Computed values

Crystal & Symmetry & Theory & Remark & Result \\
\hline
Ba$_{2}$RhO$_{4}$ & I4/mmm, #139 & DFT (r2SCAN) & - & energy above hull 10 meV/atom; cohesive energy 5.13 eV/atom; states at Fermi level 0.40 per eV per atom; unenhanced Sommerfeld coefficient 6.51 mJ/(mol K²); density 6.86 g/cm³ \\
Hf$_{2}$ZrNb & P4/mmm, #123 & DFT (r2SCAN) & - & energy above hull 126 meV/atom; cohesive energy 6.10 eV/atom; states at Fermi level 1.42 per eV per atom; unenhanced Sommerfeld coefficient 13.40 mJ/(mol K²); density 10.48 g/cm³; formation energy with spin-orbit coupling 0.110 eV/atom \\
NbV$_{2}$Mn$_{3}$ & P4/mmm, #123 & DFT (r2SCAN) & - & energy above hull 14 meV/atom; cohesive energy 4.39 eV/atom; states at Fermi level 0.45 per eV per atom; unenhanced Sommerfeld coefficient 6.36 mJ/(mol K²); density 7.05 g/cm³ \\
non-crystalline Zr–Ni–Ta–P (77 at.% Zr, 9 at.% Ni, 6 at.% Ta and 8 at.% P) & - & DFT (r2SCAN) & a learned potential made the glass & states at Fermi level 0.99 per eV per atom; bare Sommerfeld coefficient 2.8 ×10⁻⁴ k_B/K per atom \\
La$_{6}$MgGe$_{2}$S$_{14}$ & P3, #143 & DFT (r2SCAN) & - & vibrational entropy (50 K) 69 J/(mol K); vibrational entropy (100 K) 228 J/(mol K); vibrational entropy (200 K) 511 J/(mol K); vibrational entropy (298 K) 711 J/(mol K); vibrational entropy (600 K) 1092 J/(mol K); vibrational entropy (1000 K) 1382 J/(mol K) \\
VPt2Ga & P63/mmc & PBEsol+DMFT & - & electronic heat capacity coefficient γ 18.460 mJ/(mol K²) \\
Rb2PaTe3O12 & R-3m & DFT (r2SCAN) & - & energy above hull 0.0 meV/atom; cohesive energy 4.52 eV/atom; states at Fermi level 0.08 per eV per atom; unenhanced Sommerfeld coefficient 3.4 mJ/(mol K²); density 5.45 g/cm³; formation energy with spin-orbit coupling -1.801 eV/atom \\
Al$_{4}$SiO$_{8}$ & C2/m, #12 & harmonic phonons in HSE06 (as a correction to r2SCAN's) & - & vibrational entropy at 298 K by HSE06 140 J/(mol K); harmonic heat capacity at 298 K by HSE06 199 J/(mol K); ratio of the lowest phonon gap's upper edge to its lower (1 if there is no gap) by HSE06 1; highest phonon at Γ without the LO shift by HSE06 957 cm⁻¹; most imaginary phonon (negative, or 0 if there is none) by HSE06 0 cm⁻¹; lowest optical phonon at Γ (negative if imaginary) by HSE06 182 cm⁻¹ \\